PBEsol+DMFT predicts that NiMo2FeTa2 [C2/m] has a γ of 16.416 mJ/(mol K²). PBEsol+DMFT gives the NbTiO4 (110) surface [I41md] (t_film = 4.7 Å) a γ of 10.260 mJ/(mol K²). PBEsol+DMFT gives Mg2CoSn [P63/mmc] (+2% uniaxial strain along [11-20]) a γ of 8.016 mJ/(mol K²). PBEsol+DMFT gives Ir3Cr [Pm-3m] a γ of 16.136 mJ/(mol K²).